Calculated properties

When the SnPd$_5$P (100) surface in No. 123 (outermost layer half a plane of Pd$_2$Sn, subsurface Pd$_3$P) is calculated with r2SCAN meta-GGA, the electron work function is 4.3 eV.
We ran r2SCAN+U+rVV10 on TiGaNa$_2$Cl$_6$ in No. 1 and found that its formation energy from the elements is -1.7 eV atom⁻¹.
We ran r2SCAN meta-GGA on AuPdNi$_4$ in No. 216 and found that its average Bader charge of Ni is 0.10 e, its average Bader charge of Pd is -0.10 e and its average Bader charge of Au is -0.32 e.
When beta-ZnB₄O₇ (at 600 K) is calculated with r2SCAN meta-GGA, the median mean free path Λ of thermal energy carriers is 32 nm, the median group velocity v$_g$ of the heat carriers is 5.1 km s⁻¹ and the median relaxation time τ of the heat carriers is 5.9 ps.
We ran r2SCAN+rVV10 and r2SCAN on AlScTe$_3$ in No. 40 and found that its Fröhlich polaron constant α of conduction electrons is 0.889, its electron-polaron binding energy E$_b$ is 27 meV, its electron polaron effective mass is 0.83 mₑ, its Fröhlich coupling constant α for holes is 0.605, its hole polaron binding energy is 18 meV and its polaron mass for holes is 0.39 mₑ.
We ran r2SCAN meta-GGA on L21-AlTiNi$_2$ and found that its zero-point volume expansion is 0.51 % of volume, its V(300 K) is 12.64 Å3/atom, its density ρ at T = 300 K is 6.31 g cm⁻³, its bulk modulus without zero-point or thermal effects is 180 GPa, its bulk modulus (0 K) is 177 GPa and its bulk modulus (300 K) is 173 GPa. Experiment gives AlTiNi2 (Fm-3m) a density of 6.38 g/cm³ (DO3).
When TiFeO$_3$ in No. 2 (ion: Cu, by: interstitial, directions: 1) is calculated with a search for hops corrected in HSE06 (with a learned potential, which alone relaxed some or all structures), the HSE06 migration barrier of interstitial Cu along the lowest-energy path is 0.66 eV.
When OsSc$_2$LiO$_6$ in No. 14 is calculated with DFT (PBEsol), the atomic volume is 10 Å3/atom.
When BiZrY in No. 139 is calculated with PET-OMAD-S (machine-learned potential), the G$_H$ is 33.44 GPa, the Young's modulus (Voigt–Reuss–Hill average) is 87.27 GPa, the C11 is 95.44 GPa, the C12 is 65.96 GPa, the C13 is 55.86 GPa and the C33 is 126.3 GPa.
When NpCd$_3$O$_6$ in No. 148 is calculated with r2SCAN meta-GGA, the calculated bandgap energy is 2.1 eV.
When the InCd$_3$Au$_2$ (01$\bar{1}$3) surface in No. 156 is calculated with r2SCAN meta-GGA, the γ$_{surf}$ is 0.5 J/m2.
We ran r2SCAN+rVV10 on NiU$_2$Sb$_4$ in No. 115 and found that its formation energy from the elements is -0.6 eV atom⁻¹.